First-principles data

formula & space group & method & theoretical E$_g$^dir (with SOC) [eV] \\
\hline
RbTlS & P3m1 & r2SCAN+rVV10 & 1.81 \\
SnCs$_2$F$_4$ & No. 63 & r2SCAN & 2.19 \\